Calculated properties

Within r2SCAN+rVV10, SrCa2As2 (P-3m1, No. 164) is found to have a vibrational entropy at 50 K of 21.5 J/(mol K), a vibrational entropy at 100 K of 67.5 J/(mol K), a vibrational entropy at 200 K of 138.0 J/(mol K), a vibrational entropy at 298 K of 184.5 J/(mol K), a vibrational entropy at 600 K of 269.5 J/(mol K) and a vibrational entropy at 1000 K of 333.0 J/(mol K).

Within r2SCAN+U, Fe(TeO3)F (P2_1/c, No. 14) is found to have a vibrational entropy at 50 K of 9.6 J/(mol K), a vibrational entropy at 100 K of 33.6 J/(mol K), a vibrational entropy at 200 K of 84.6 J/(mol K), a vibrational entropy at 298 K of 127.2 J/(mol K), a vibrational entropy at 600 K of 218.4 J/(mol K) and a vibrational entropy at 1000 K of 291.6 J/(mol K).

Mg2ScTaO6 (R3, No. 146) was studied in r2SCAN, where its vibrational entropy at 50 K equals 6 J/(mol K), its vibrational entropy at 100 K equals 29 J/(mol K), its vibrational entropy at 200 K equals 98 J/(mol K), its vibrational entropy at 298 K equals 163 J/(mol K), its vibrational entropy at 600 K equals 311 J/(mol K) and its vibrational entropy at 1000 K equals 432 J/(mol K).

α-V3S was studied in r2SCAN, where its vibrational entropy at 50 K equals 3.2 J/(mol K), its vibrational entropy at 100 K equals 19.2 J/(mol K), its vibrational entropy at 200 K equals 59.2 J/(mol K), its vibrational entropy at 298 K equals 91.6 J/(mol K), its vibrational entropy at 600 K equals 156.0 J/(mol K) and its vibrational entropy at 1000 K equals 206.0 J/(mol K).

ordered Mg0.5Cd0.5Se (I-42d, No. 122) was studied in r2SCAN+rVV10, where its vibrational entropy at 50 K equals 12.6 J/(mol K), its vibrational entropy at 100 K equals 30.0 J/(mol K), its vibrational entropy at 200 K equals 56.8 J/(mol K), its vibrational entropy at 298 K equals 75.0 J/(mol K), its vibrational entropy at 600 K equals 108.8 J/(mol K) and its vibrational entropy at 1000 K equals 134.0 J/(mol K).

PbIn2S4 (Pnma, No. 62) was studied in r2SCAN, where its vibrational entropy at 50 K equals 39.2 J/(mol K), its vibrational entropy at 100 K equals 97.3 J/(mol K), its vibrational entropy at 200 K equals 189.7 J/(mol K), its vibrational entropy at 298 K equals 252.7 J/(mol K), its vibrational entropy at 600 K equals 371.0 J/(mol K) and its vibrational entropy at 1000 K equals 459.2 J/(mol K).

Experiment gives MnV2O6 (C2/m) a standard entropy of 198.7 J/(mol K) (298 K). Within r2SCAN+U, MnV2O6 (C2/c, No. 15) is found to have a vibrational entropy at 50 K of 15.3 J/(mol K), a vibrational entropy at 100 K of 50.4 J/(mol K), a vibrational entropy at 200 K of 124.2 J/(mol K), a vibrational entropy at 298 K of 183.6 J/(mol K), a vibrational entropy at 600 K of 314.1 J/(mol K) and a vibrational entropy at 1000 K of 421.2 J/(mol K).

Sr3AcFe2O8 (Amm2, No. 38) was studied in r2SCAN+U, where its vibrational entropy at 50 K equals 22 J/(mol K), its vibrational entropy at 100 K equals 88 J/(mol K), its vibrational entropy at 200 K equals 225 J/(mol K), its vibrational entropy at 298 K equals 335 J/(mol K), its vibrational entropy at 600 K equals 557 J/(mol K) and its vibrational entropy at 1000 K equals 729 J/(mol K).